crystal; symmetry; case; method; remark; result; experiment
cubic TaRu2Nb; Fm-3m, #225; -; PBEsol; -; volume per atom 15 Å³ per atom; -
cubic CaSr3; Pm-3m, #221; -; PET-OMAD-S (machine-learned potential); -; "isotropic shear modulus μ (Hill approximation) 6.99 GPa; isotropic Young's modulus in the Voigt–Reuss–Hill (VRH) scheme 17.77 GPa; maximum phonon frequency at Γ (simulation cell) 124.4 1/cm; mixing energy relative to Ca and Sr in the Fm-3m structure 8.792 meV per atom; Voigt-Reuss-Hill Poisson ratio ν_VRH 0.271"; -
tetragonal HfO2 (hafnium dioxide); P42/nmc, #137; -; HSE06; -; "calculated lowest direct bandgap 6.42 eV; ρ_calc 10.54 g/cm³"; HfO2 (phase not stated): smallest direct gap 5.9 eV, density 10.108 g/cm³ (X-ray diffraction)
Li2MoO4; Pmn21; -; r2SCAN+rVV10; -; "hydrostatic piezoelectric strain constant 5.9 pC/N; minimum principal strain per unit electric field along the polar axis -7.0 pC/N; largest shear component of the piezoelectric tensor d_ij 20.9 pC/N; max. thickness-shear k² 12.1 %"; -
NaCl-type scandium monoarsenide; -; biaxially strained by +2.4% in the (001) plane; r²SCAN; without LO-TO splitting; highest Γ-point phonon frequency 245 1/cm; -
Mg2IrH5; Cmcm; gap: HSE06, wavelength: 589, thickness: 500; r2SCAN+rVV10; -; calculated E_P at the smallest direct gap 0.00 eV; -
trigonal TiNi2Te2; P-3m1, #164; -; PBE; -; formation enthalpy -0.5 eV atom⁻¹; -
threefold-coordinated F adjacent to Ge and Y in ZrO2 at Δμ(O) = −3.7 eV; -; -; HSE06; -; "trap depth of the first electron 1.21 eV; E_opt of the first trapped electron 2.99 eV; binding energy 0.694 eV"; -